AK13 gives O8 Pb1 Zr3 (I-42m, no. 121) a mean electronic dielectric constant ε∞ of 5.524, a polarization-averaged long-wavelength refractive index of 2.350 and a ne − no of -0.167.

DFT (PBEsol) predicts that BaCaAuAs (F-43m) (remark: doubtful) has a mean electronic dielectric constant ε∞ of 26.78 and a polarization-averaged long-wavelength refractive index of 5.175.

HLE16 gives Cd1 O8 Sn3 Zn1 (Cm, no. 8) a mean electronic dielectric constant ε∞ of 3.431 and a polarization-averaged long-wavelength refractive index of 1.852.

r2SCAN meta-GGA predicts that S1 Sn4 Sr2 Te5 (C2/m, no. 12) (remark: doubtful: the cells may differ in a second way, such as a distortion that only some of them made, so their differences needn't come from the stated change) has a mean electronic dielectric constant ε∞ of 19.25.

r2SCAN meta-GGA predicts that MgZn7S2O6 (P3m1) has a mean electronic dielectric constant ε∞ of 4.455 and a polarization-averaged long-wavelength refractive index of 2.111.

r2SCAN meta-GGA gives As1 Ca2 F1 (Pmmn, no. 59) a mean electronic dielectric constant ε∞ of 5.837 and a polarization-averaged long-wavelength refractive index of 2.416.

DFT (PBEsol) gives Ca1 P1 Zn1 (C2/m, no. 12) (remark: doubtful) a mean electronic dielectric constant ε∞ of 11.61 and a polarization-averaged long-wavelength refractive index of 3.407.

r2SCAN meta-GGA predicts that N6 Ti1 Zn3 Zr2 (P31m, no. 157) has a mean electronic dielectric constant ε∞ of 8.605, a polarization-averaged long-wavelength refractive index of 2.933 and a ne − no of -0.353.